[r2SCAN+rVV10] Hg₃BeS₄ (P4₂/mcm, #132): cell volume (16 atoms) = 437.1 Å³
[DFT-PBE] iridium monosilicide (IrSi) (P2₁3, #198): cell volume (Z = 4) = 107.6 Å³, volume per atom = 13.46 Å³
[rev-vdW-DF2] AuCoF₆ (P1̄, #2): cell volume (8 atoms) = 108.1 Å³
[PET-OMAD-S (machine-learned potential)] CuZn₂Ge (Pmm2, #25) (remark: doubtful: it relaxed to a cell whose proportions differ from the given one's by over 8%): cell volume = 57.86 Å³, number of formula units Z = 1, volume per atom = 14.47 Å³
[DFT-r2SCAN] Ba₈Mn₂As₂O₇ (R3̄m, #166): cell volume (hexagonal axes, Z = 3) = 1258 Å³, volume per atom = 22.07 Å³
[rVV10] InBNP (Amm2, #38): cell volume = 433.7 Å³, number of formula units Z = 6, volume per atom = 18.07 Å³
[DFT-r2SCAN] CaMg(AsO4)F (C2/c): cell volume = 388.5 Å³, number of formula units Z = 4
[DFT-PBE] NbHfO₄ (Cmmm, #65): cell volume (Z = 2) = 149.8 Å³